Formula; Symmetry; Theory; Result
tetragonal Y3PtNi2; P4/mmm; GGA-PBEsol; "cell volume 115.5 Å³; number of formula units Z 1; volume per atom 19.25 Å³"
tetragonal LaYSc2O6; P4/mmm; r2SCAN meta-GGA; "unit cell volume 130.4 Å³; number of formula units Z 1"
BeCdSe2; Pmn21; PET-OMat-S (machine-learned potential); "unit-cell volume 182.4 Å³; number of atoms in the cell 8"
orthorhombic B3N2P; C222; GFN1-xTB (tight binding); unit-cell volume (24 atoms) 187.8 Å³
CsK4Br5; I4/m; r2SCAN+rVV10; unit cell volume (20 atoms) 752.4 Å³
rhombohedral NaYO2; R-3m; MACE-MPA-0 (machine-learned potential); "unit cell volume (hexagonal axes) 171.3 Å³; number of formula units Z 3"
HfW; P4/nmm; rSCAN; "unit cell volume 74.12 Å³; number of formula units Z 2"
orthorhombic Au4NiIn2Sn; Pmm2; GGA-PBEsol; "unit-cell volume (8 atoms) 152.6 Å³; volume per atom 19.08 Å³"
B2 MgAg; -; WC; "unit cell volume 35.80 Å³; number of atoms in the cell 2"
rhombohedral Bi6SeO12; R-3; r2SCAN+rVV10; "cell volume (hexagonal axes, 57 atoms) 847.0 Å³; volume per atom 14.86 Å³"
MoSi2-type Ti2Pd; I4/mmm; GGA-PBEsol; volume of the conventional unit cell (Z = 2) 93.08 Å³
CsCl-type SrO; -; r2SCAN meta-GGA; volume of the unit cell (2 atoms) 30.09 Å³
monoclinic Mg2Hg2ZnS5; Cm; GGA-PBEsol; "unit cell volume 456.8 Å³; number of formula units Z 2; volume per atom 22.84 Å³"
tetragonal Mn2NiAuSn2; P-4m2; r2SCAN meta-GGA; "conventional cell volume (6 atoms) 115.1 Å³; volume per atom 19.18 Å³"
cubic TaNbMoAu; F-43m; mBEEF; cell volume V (16 atoms) 268.4 Å³
monoclinic Hg2Tl4SeTe; P2/m; GGA-PBEsol; unit-cell volume (8 atoms) 243.2 Å³
tetragonal BaHfN2; P4/nmm; r2SCAN+SOC; "unit cell volume 143.1 Å³; number of atoms in the cell 8"
trigonal Ca3SiS; P3m1; GGA-PBEsol; "unit-cell volume (Z = 1) 136.4 Å³; volume per atom 27.28 Å³"
monoclinic CuAuSeS3; P21/m; r2SCAN+rVV10; "unit cell volume (12 atoms) 235.6 Å³; volume per atom 19.63 Å³"
monoclinic CaMg2Ga2N4; Cm; r2SCAN meta-GGA; cell volume (Z = 2) 224.6 Å³
tetragonal Cu2CdGeO4; I4mm; SevenNet-0 (machine-learned potential); "volume of the conventional unit cell 195.5 Å³; number of atoms in the cell 16"
monoclinic KPuVO5; C2/c; r2SCAN+U; "volume of the unit cell 528.0 Å³; number of atoms in the cell 32"
orthorhombic La11Rh4Ga9; Cmmm; r2SCAN meta-GGA; volume of the unit cell (48 atoms) 1194 Å³
rhombohedral Tl2ZrW3O12; R-3m; r2SCAN meta-GGA; unit-cell volume (hexagonal axes, 54 atoms) 850.5 Å³